[r2SCAN] ScMn4Si2 (Cmmm): plasma frequency = 2.13 eV, rms Fermi velocity = 2.71 ×10⁵ m/s, resistivity times mean free path = 31.3 ×10⁻¹⁶ Ω m², lowest plasma frequency = 0.89 eV, highest plasma frequency = 2.74 eV, resistivity times mean free path along best axis = 18.6 ×10⁻¹⁶ Ω m²